Computed values

| Formula | Symmetry | Method | Hill shear modulus [GPa] | Hill-averaged Young's modulus [GPa] | Elastic stiffness constant C11 [GPa] | Elastic stiffness constant C12 [GPa] | Elastic stiffness constant C13 [GPa] | Elastic stiffness constant C33 [GPa] |
|---|---|---|---|---|---|---|---|---|
| Nb8Rh | I4/mmm | MACE-MPA-0 (machine-learned potential) | 39.19 | 110.3 | 314.0 | 145.3 | 147.5 | 284.4 |
| InGa3Te2S2 | P3m1, trigonal | DFT-LDA | 17.83 | 44.95 | 77.91 | 25.49 | 14.41 | 38.42 |